Simulation summary

| formula | space group | method | remark | result |
|---|---|---|---|---|
| PbHg2ZnS4 | I-42m | PET-OMAD-S (machine-learned potential) | - | bulk modulus 53 GPa |
| Y4CoAt5 | C2/m | hybrid DFT (HSE06) | - | theoretical least direct gap 0.34 eV |
| Nb9Te2S3 | P21/m | DFT (r2SCAN) | - | states at Fermi level with spin-orbit coupling 0.49 per eV per atom |
| CrMn2Fe | P4/mmm | DFT (r2SCAN) | metallic, and in good metals electrons carry most of the heat | bulk over shear modulus 1.14; longitudinal sound speed 5.71 km/s; transverse sound speed 3.63 km/s; mean sound speed 3.99 km/s; Debye temperature 513 K; minimum lattice thermal conductivity 1.3 W/(m K) |
| Fr2MnI6 | Fm-3m | r2SCAN+U+rVV10 | - | sizes of spin moments (with spin-orbit coupling, Mn) 4.20 μB; net spin moment (with spin-orbit coupling) 3.44 μB per formula unit |
| Mn2InGe | I4mm | hybrid DFT (HSE06) | doubtful: it relaxed to a cell whose proportions differ from the given one's by over 8% | volume 19.3 Å³ per atom |
| Ca2Au5Zn5 | Pmmm | DFT (r2SCAN) | - | interband ε2 (0.5 eV) 76; interband ε2 (0.75 eV) 45; interband ε2 (1 eV) 30; interband ε2 (1.25 eV) 17; interband ε2 (1.5 eV) 12; interband ε2 (2 eV) 8.4 |
| La3Ir4Sn4 | I-43m | DFT (r2SCAN) | - | states at Fermi level with spin-orbit coupling 0.22 per eV per atom |